According to SevenNet-0 (machine-learned potential), cubic Ag-Co-Sn compound Ag2CoSn (Fm-3m, No. 225) has a unit-cell volume (16 atoms) of 282.7 Å³ and a volume per atom of 17.67 Å³. According to r2SCAN+rVV10, monoclinic Cs2GeTe3 (C2/m, No. 12) has a unit cell volume of 1056 Å³ and a number of formula units Z of 4. According to DFT-r2SCAN, cubic V-Co compound VCo (Pm-3m, No. 221) has a unit cell volume (Z = 1) of 24.10 Å³. At the DFT-r2SCAN level, orthorhombic Cu2BiSbS2H4 (Amm2, No. 38) shows a unit cell volume of 329.2 Å³ and a number of formula units Z of 2. According to DFT-r2SCAN, cubic Y-Rh-Al compound Y4RhAl (F-43m, No. 216) has a unit cell volume (96 atoms) of 2471 Å³. At the PET-OMat-S (machine-learned potential) level, orthorhombic tungsten molybdenum carbide (W3MoC4) (Imm2, No. 44) shows a unit cell volume of 168.6 Å³ and a number of formula units Z of 2. At the r2SCAN+rVV10 level, orthorhombic cesium palladium gold sulfide (CsPd2AuS4) (Cmmm, No. 65) shows a cell volume V (Z = 2) of 433.6 Å³. According to PET-OMat-S (machine-learned potential), cubic Mn-Rh compound Mn3Rh (Pm-3m, No. 221) has a cell volume V of 51.20 Å³ and a number of atoms in the cell of 4. According to DFT-r2SCAN, layered perovskite Na2La2Ti3O10 has a cell volume (34 atoms) of 422.3 Å³. According to DFT-PBE, corundum-type Ga2O3 has a cell volume V (hexagonal axes, 30 atoms) of 303.2 Å³. At the DFT-PBEsol level, trigonal Ru-Cu-Ag compound Ru3Cu2Ag (P3m1, No. 156) shows a cell volume of 80.42 Å³ and a number of atoms in the cell of 6. According to DFT-PBEsol, orthorhombic cesium silver zirconium sulfide (Cs2Ag2ZrS4) (C222, No. 21) has a unit-cell volume (Z = 2) of 502.2 Å³. According to DFT-r2SCAN, tetragonal Ti-V-Au compound TiVAu (P4/nmm, No. 129) has a unit cell volume (Z = 2) of 96.96 Å³. According to r2SCAN+U, triclinic MnGe(P2O7)2 (P1, No. 1) has a cell volume (Z = 1) of 237.4 Å³. At the DFT-HSE06 level, ZnSc2S4 (Fd-3m) shows a conventional cell volume (Z = 8) of 1161 Å³ and a volume per atom of 20.73 Å³. According to DFT-HSE06, RbCuZnSe2 (Cmme) has a unit cell volume (Z = 4) of 536.7 Å³. According to HISS, tetragonal Hf-Rh-Ni compound Hf2RhNi (P4/mmm, No. 123) has a cell volume of 65.90 Å³ and a number of formula units Z of 1. At the DFT-r2SCAN level, rhombohedral hafnium zirconium carbide (HfZr3C2) (R3m, No. 160) shows a unit-cell volume (hexagonal axes) of 307.4 Å³ and a number of formula units Z of 3. At the PET-OMat-S (machine-learned potential) level, cubic Re-Mn-Sn compound ReMn2Sn (Fm-3m, No. 225) shows a unit cell volume (Z = 4) of 224.5 Å³. According to DFT-r2SCAN, beta-Zr (Im-3m, No. 229) has a cell volume V (2 atoms) of 45.84 Å³. At the DFT-PBE level, trigonal V-Al-Bi compound VAlBi (P3_112, No. 151) shows a conventional cell volume (9 atoms) of 169.3 Å³ and a volume per atom of 18.81 Å³. At the HISS+SOC level, tetragonal scandium aluminum nitride (Sc4AlN5) (I4/m, No. 87) shows a cell volume of 213.6 Å³, a number of formula units Z of 2 and a volume per atom of 10.68 Å³. At the PET-OMAD-S (machine-learned potential) level, rhombohedral Hg5Se3Te2 (R3m, No. 160) shows a volume of the conventional unit cell (hexagonal axes) of 934.3 Å³ and a number of formula units Z of 3. According to DFT-r2SCAN, rhombohedral radium actinium iridium oxide (Ra2AcIrO6) (R-3, No. 148) has a cell volume V (hexagonal axes, Z = 3) of 506.1 Å³.